First-principles data

## SnHf3O8 in #3, gap: HSE06
the Bethe-Salpeter equation (on r2SCAN's bands) results
lowest singlet exciton binding energy from the Bethe–Salpeter equation: 0.621 eV
energy offset ΔE of the lowest optically bright exciton from the lowest singlet state: 0.000 meV
energy of the first non-dark singlet exciton relative to the lowest singlet: 0.000 meV
total oscillator strength of the lowest bright exciton: 0.16 per nm³
oscillator strength of the first bright exciton along its strongest polarization direction: 0.5 per nm³
E(S1) − E(T1): 114.6 meV

## AuKS in #12
the Bethe-Salpeter equation (on r2SCAN's bands) results
lowest singlet exciton binding energy from the Bethe–Salpeter equation: 0.715 eV
E(S1) − E(T1): 42.4 meV
energy of the first non-dark singlet exciton relative to the lowest singlet: 715 meV

## NbHfBa2O5N in #99, gap: G0W0
the Bethe-Salpeter equation (on r2SCAN's bands) results
lowest singlet exciton binding energy from the Bethe–Salpeter equation: 0.263 eV
energy of the first non-dark singlet exciton relative to the lowest singlet: 263 meV